{"formula": "Ba3CaLa2Nb2O12", "sg": "No. 6", "xc": "SevenNet-0+D3(BJ) (machine-learned potential)", "unit-cell volume [Å³]": 317.6, "number of atoms in the cell": 20}
{"formula": "SrFeO2", "sg": "Cmcm", "xc": "MACE-MPA-0 (machine-learned potential)", "unit cell volume [Å³]": 249.9, "number of formula units Z": 4, "volume per atom [Å³]": 15.62}
{"formula": "YGe3", "sg": "Cmcm", "xc": "r²SCAN+rVV10", "unit cell volume (16 atoms) [Å³]": 326.9, "volume per atom [Å³]": 20.43}
{"formula": "Ta4Nb2N3", "sg": "No. 12", "xc": "r2SCAN", "volume of the conventional unit cell (18 atoms) [Å³]": 240.1}
{"formula": "Pt2SnBi3", "sg": "No. 4", "xc": "r²SCAN+rVV10", "volume of the conventional unit cell (12 atoms) [Å³]": 297.7}
{"formula": "SrAl2Si4S12", "sg": "P4/mcc", "xc": "r²SCAN+rVV10", "unit-cell volume (Z = 2) [Å³]": 951.1, "volume per atom [Å³]": 25.03}
{"formula": "YCo2Zn10", "sg": "No. 69", "xc": "r2SCAN", "conventional cell volume (52 atoms) [Å³]": 754.5, "volume per atom [Å³]": 14.51}
{"formula": "Cd4As7P", "sg": "P1", "xc": "PBEsol", "unit-cell volume [Å³]": 318.2, "number of atoms in the cell": 12}
{"formula": "Hf2AlO5", "sg": "Cmcm", "xc": "MACE-MPA-0 (machine-learned potential)", "conventional cell volume [Å³]": 403.3, "number of formula units Z": 4, "volume per atom [Å³]": 12.60}
{"formula": "NaCl-type AlP", "xc": "PBEsol", "unit cell volume [Å³]": 127.7, "number of formula units Z": 4}
{"formula": "C4H24Cl2N8NiO8S4", "sg": "No. 2", "xc": "rVV10", "cell volume V [Å³]": 501.4, "number of atoms in the cell": 51, "volume per atom [Å³]": 9.832}
{"formula": "AlGa4AsSb4", "sg": "No. 8", "xc": "PBEsol", "cell volume [Å³]": 549.3, "number of formula units Z": 2}
{"formula": "Ca5LaC2", "sg": "No. 129", "xc": "r2SCAN", "unit-cell volume [Å³]": 534.4, "number of formula units Z": 2, "volume per atom [Å³]": 33.40}
{"formula": "Ag2NiV2F14", "sg": "No. 12", "xc": "PBE+U", "unit-cell volume [Å³]": 514.9, "number of formula units Z": 2}
{"formula": "Rb3(OH)3·2H2O", "sg": "No. 1", "xc": "r²SCAN+rVV10", "cell volume (15 atoms) [Å³]": 180.6}
{"formula": "ScBr3", "sg": "P63/m", "xc": "MS0", "volume of the unit cell [Å³]": 291.2, "number of atoms in the cell": 8}
{"formula": "URu2Si2", "sg": "No. 139", "xc": "PBE", "cell volume [Å³]": 164.9, "number of atoms in the cell": 10}
{"formula": "In2AlGaO6", "sg": "No. 146", "xc": "MACE-MPA-0 (machine-learned potential)", "cell volume (hexagonal axes) [Å³]": 335.5, "number of formula units Z": 3}
{"formula": "Rb2Bi2TiS6", "sg": "P-31m", "xc": "r²SCAN+rVV10", "unit cell volume (11 atoms) [Å³]": 302.7}
{"formula": "Th2HSe", "sg": "P4/nmm", "xc": "r2SCAN", "unit cell volume (8 atoms) [Å³]": 188.5}
{"formula": "CsY2TlSe4", "sg": "P-6m2", "xc": "SG4", "cell volume V (8 atoms) [Å³]": 234.9}
{"formula": "LaPdSb2", "sg": "No. 129", "xc": "rev-vdW-DF2", "cell volume V [Å³]": 204.1, "number of atoms in the cell": 8, "volume per atom [Å³]": 25.51}
{"formula": "MgGeN2", "sg": "No. 156", "xc": "PBEsol", "cell volume [Å³]": 47.94, "number of atoms in the cell": 4}
{"formula": "Ti2Al2C3", "sg": "No. 12", "xc": "SevenNet-0 (machine-learned potential)", "cell volume V (Z = 2) [Å³]": 163.8}
{"formula": "Ti3Ta3Al2C4", "sg": "No. 156", "xc": "PBE", "volume of the unit cell (Z = 1) [Å³]": 155.9}
{"formula": "Mg3Ir2Ag", "sg": "No. 123", "xc": "r2SCAN", "volume of the unit cell (6 atoms) [Å³]": 94.16}
{"formula": "orthorhombic CsPbBr3", "xc": "PBEsol", "cell volume V [Å³]": 734.2, "number of atoms in the cell": 20}
{"formula": "Sc2CI", "sg": "P63/mmc", "xc": "r2SCAN", "cell volume V (Z = 2) [Å³]": 151.3, "volume per atom [Å³]": 18.91}
{"formula": "Bi2P2Te2S", "sg": "P2/m", "xc": "PBEsol", "volume of the unit cell (14 atoms) [Å³]": 351.8, "volume per atom [Å³]": 25.13}
{"formula": "MgTiIrGa", "sg": "No. 216", "xc": "r2SCAN", "unit-cell volume [Å³]": 238.6, "number of formula units Z": 4}
{"formula": "Sc4OsCl4", "sg": "C2/c", "xc": "r²SCAN+rVV10", "unit cell volume [Å³]": 776.2, "number of formula units Z": 4, "volume per atom [Å³]": 21.56}
{"formula": "ZnTl2Se4", "sg": "No. 82", "xc": "r²SCAN+D3(BJ)", "unit cell volume [Å³]": 387.4, "number of atoms in the cell": 14}